DFT results

rock-salt SnAs, pressure: 2 GPa / PET-OMAD-S (machine-learned potential) / linear CTE α_avg (300 K) 14.75 ×10⁻⁶ K⁻¹ / Grüneisen parameter at 300 K 1.944 / Cp(300 K) 49.86 J/(mol K) / entropy at 298.15 K 85.22 J/(mol K)